{"compound": "rhombohedral K₈OI₃Br₃", "space_group": "#166", "method": "r²SCAN+rVV10 shifted to the HSE06 gap", "refractive index n (λ → ∞)": 1.60, "high-frequency dielectric constant": 2.57, "refractive index n (λ = 589 nm)": 1.63, "long-wavelength Δn": 0.007, "optical anisotropy Δn (589 nm)": 0.008, "Abbe value": 28}
{"compound": "orthorhombic TiIrPd", "space_group": "#63", "method": "DFT (r2SCAN)", "average Bader volume per Ti atom [Å^3]": 9.0, "average Bader volume per Ir atom [Å^3]": 19.5, "average Bader volume per Pd atom [Å^3]": 15.6}
{"compound": "rhombohedral Sb₈S₉", "space_group": "#166", "method": "r²SCAN+D3(BJ)", "lattice parameter along the a axis [Å]": 3.926, "c [Å]": 96.11, "crystal density [g/cm³]": 4.902, "avg. NN distance rNN [Å]": 2.724}
{"compound": "CeRh2Sn2", "space_group": "P4/nmm", "method": "DFT (r2SCAN)", "modulus of hydrostatic compression [GPa]": 118}